DFT results

At the r²SCAN+rVV10 level, triclinic C5H5AgClN5O4 (P-1, no. 2) shows an average Bader volume of Ag of 21.4 Å3, an average Bader volume of C of 7.9 Å3, an average Bader volume of O of 16.4 Å3, an average Bader volume of N of 13.0 Å3, an average Bader volume of H of 4.3 Å3 and an average Bader volume of Cl of 5.4 Å3.
At the r2SCAN level, orthorhombic Au1 La6 Zn5 (Immm, no. 71) shows an average Bader volume of La of 25.2 Å3, an average Bader volume of Au of 32.7 Å3 and an average Bader volume of Zn of 26.9 Å3.
According to r2SCAN, orthorhombic B2 Fe1 Rh3 Ru2 Sc2 (Pbam, no. 55) has an average Bader volume of Sc of 9.7 Å3, an average Bader volume of Fe of 11.1 Å3, an average Bader volume of Ru of 17.2 Å3, an average Bader volume of Rh of 16.7 Å3 and an average Bader volume of B of 7.5 Å3.
According to r2SCAN, La2RuGe (P21/m) has an average Bader volume of La of 24.6 Å3, an average Bader volume of Ru of 26.3 Å3 and an average Bader volume of Ge of 26.8 Å3.
At the r2SCAN level, monoclinic Ni5 Rh6 W1 (C2/m, no. 12) shows an average Bader volume of W of 12.8 Å3, an average Bader volume of Ni of 10.6 Å3 and an average Bader volume of Rh of 14.6 Å3.
According to r2SCAN, monoclinic Eu1 O8 Rb1 Te2 (C2/c, no. 15) has an average Bader volume of Rb of 22.7 Å3, an average Bader volume of Eu of 15.0 Å3, an average Bader volume of Te of 8.8 Å3 and an average Bader volume of O of 13.6 Å3.
According to r2SCAN, LiLuF4 (I41/a) has an average Bader volume of Li of 3.0 Å3, an average Bader volume of Lu of 11.1 Å3 and an average Bader volume of F of 13.6 Å3.
According to r²SCAN+U+rVV10, Tl3V2Cl9 (Cm) has an average Bader volume of Tl of 30.1 Å3, an average Bader volume of V of 9.1 Å3 and an average Bader volume of Cl of 27.2 Å3.
According to r²SCAN+rVV10, orthorhombic Cr1 Ge1 Te4 (Imma, no. 74) has an average Bader volume of Cr of 11.8 Å3, an average Bader volume of Ge of 17.4 Å3 and an average Bader volume of Te of 34.3 Å3.
At the r2SCAN level, calcium ferrite-type CaAl2O4 shows an average Bader volume of Ca of 10.1 Å3, an average Bader volume of Al of 3.3 Å3 and an average Bader volume of O of 12.3 Å3.
According to r²SCAN+rVV10, rhombohedral S1 Se1 V1 (R-3m, no. 166) has an average Bader volume of V of 9.1 Å3, an average Bader volume of Se of 26.0 Å3 and an average Bader volume of S of 22.7 Å3.
According to r2SCAN, orthorhombic Ca2 La1 Pd1 (Cmcm, no. 63) has an average Bader volume of Ca of 19.2 Å3, an average Bader volume of La of 46.4 Å3 and an average Bader volume of Pd of 44.2 Å3.
At the r2SCAN level, Ti3Pd12Al (P4/mmm) shows an average Bader volume of Ti of 9.6 Å3, an average Bader volume of Pd of 16.5 Å3 and an average Bader volume of Al of 7.8 Å3.
At the r2SCAN level, cubic As7 Mn6 Ni16 (Fm-3m, no. 225) shows an average Bader volume of Mn of 12.2 Å3, an average Bader volume of Ni of 11.4 Å3 and an average Bader volume of As of 14.6 Å3.
At the r²SCAN+U+rVV10 level, monoclinic Cl6 H8 Mo1 N2 (C2/m, no. 12) shows an average Bader volume of N of 14.8 Å3, an average Bader volume of H of 2.9 Å3, an average Bader volume of Mo of 12.2 Å3 and an average Bader volume of Cl of 28.8 Å3.
At the r2SCAN level, rhombohedral As2 Ba1 O8 Zn2 (R-3, no. 148) shows an average Bader volume of Ba of 24.9 Å3, an average Bader volume of Zn of 8.4 Å3, an average Bader volume of As of 7.7 Å3 and an average Bader volume of O of 14.2 Å3.
At the r2SCAN level, Sm-type thulium shows an average Bader volume of Tm of 30.1 Å3.
At the r2SCAN level, orthorhombic Pd5 Si3 Sr1 (Cmcm, no. 63) shows an average Bader volume of Sr of 19.2 Å3, an average Bader volume of Pd of 18.8 Å3 and an average Bader volume of Si of 14.2 Å3.
At the r2SCAN level, orthorhombic Ca2 La1 Si4 Zn4 (Immm, no. 71) shows an average Bader volume of Ca of 14.2 Å3, an average Bader volume of La of 22.4 Å3, an average Bader volume of Zn of 18.2 Å3 and an average Bader volume of Si of 23.9 Å3.
At the r2SCAN level, orthorhombic Ag5 In1 Sr12 (Immm, no. 71) shows an average Bader volume of Sr of 30.5 Å3, an average Bader volume of Ag of 48.9 Å3 and an average Bader volume of In of 76.4 Å3.
At the r²SCAN+U level, monoclinic B4 Ni1 O10 Sc2 (P21/c, no. 14) shows an average Bader volume of Ni of 8.5 Å3, an average Bader volume of Sc of 8.5 Å3, an average Bader volume of B of 1.2 Å3 and an average Bader volume of O of 11.1 Å3.
At the r2SCAN level, orthorhombic Ga4 In1 Mg3 (Pmma, no. 51) shows an average Bader volume of Mg of 7.0 Å3, an average Bader volume of In of 24.9 Å3 and an average Bader volume of Ga of 27.4 Å3.
According to r2SCAN, triclinic niobium dioxide fluoride (NbO2F) (P-1, no. 2) has an average Bader volume of Nb of 9.2 Å3, an average Bader volume of O of 16.6 Å3 and an average Bader volume of F of 15.0 Å3.
According to r²SCAN+U+rVV10, trigonal Ag1 Br8 Cu2 K3 (P-3m1, no. 164) has an average Bader volume of K of 23.4 Å3, an average Bader volume of Ag of 17.0 Å3, an average Bader volume of Cu of 14.8 Å3 and an average Bader volume of Br of 38.1 Å3.